First-principles data

## CrLaO4F [Pnma, No. 62]
BEEF-vdW results
volume of the conventional unit cell (28 atoms): 479.1 Å³

## FeOs$_{2}$O$_{6}$ (iron osmium oxide) [C2/m]
r²SCAN+U results
cell volume V: 186.5 Å³
number of atoms in the cell: 18
volume per atom: 10.36 Å³

## Tb$_{16}$PdP$_{15}$ (terbium palladium phosphide) [Im$\bar{3}$m]
r2SCAN meta-GGA results
conventional cell volume: 1482 Å³
number of atoms in the cell: 64

## Mo$_{2}$WO$_{9}$ (molybdenum tungsten oxide) [P$\bar{3}$m1]
DFT (PBE) results
unit cell volume (Z = 1): 168.6 Å³

## CoPtW$_{2}$P$_{4}$ (cobalt platinum tungsten phosphide) [P$\bar{3}$m1]
r2SCAN meta-GGA results
volume of the conventional unit cell: 112.5 Å³
number of atoms in the cell: 8
volume per atom: 14.06 Å³

## Sc$_{3}$Sb$_{2}$Se [Immm]
PET-OMAD-S (machine-learned potential) results
volume of the unit cell: 274.0 Å³
number of atoms in the cell: 12

## PbCaHfSnO6 [F-43m]
MACE-MPA-0 (machine-learned potential) results
conventional cell volume: 555.1 Å³
number of formula units Z: 4

## Pd2PTe2 [P63/mmc]
r²SCAN+rVV10 results
cell volume (Z = 2): 207.7 Å³

## CaHo2O4 [Fd-3m]
r2SCAN meta-GGA results
conventional cell volume: 870.2 Å³
number of atoms in the cell: 56
volume per atom: 15.54 Å³

## Mn5C2 [C2/c]
PET-OMat-S (machine-learned potential) results
unit cell volume (Z = 4): 254.2 Å³
volume per atom: 9.079 Å³

## stannite-type copper cadmium tin sulphide
r2SCAN meta-GGA results
unit-cell volume (Z = 2): 339.1 Å³

## Gd$_{5}$Pd$_{3}$Ni$_{6}$As$_{7}$ (gadolinium palladium nickel arsenide) [P$\bar{6}$]
PBE+U results
cell volume V (Z = 1): 367.7 Å³
volume per atom: 17.51 Å³